Formula	Space group	Method	Volume-normalised absorption cross-section of a small spherical particle in water over 400–700 nm [μm²/μm³]	Volume-normalised absorption cross-section of a small spherical particle in water over 700–1350 nm [μm²/μm³]
Ag$_5$BiS$_5$	C2/m	DFT-r2SCAN	12	14
La$_3$IrIn$_2$	Cmmm	DFT-r2SCAN	19	5.2
VCrRh$_2$	P4/mmm	DFT-r2SCAN	8.4	2.4
In$_2$Ga$_3$	R$\bar{3}$m	DFT-r2SCAN	2.9	0.81
Sc$_3$Pt$_4$In	Pmma	DFT-r2SCAN	29	3.7
HfCoIr	Imma	DFT-r2SCAN	11	3.3
Hf$_2$MoB$_6$	P6/mmm	DFT-r2SCAN	17	5.8
Mg$_6$AgIn	P$\bar{6}$m2	DFT-r2SCAN	7.0	2.0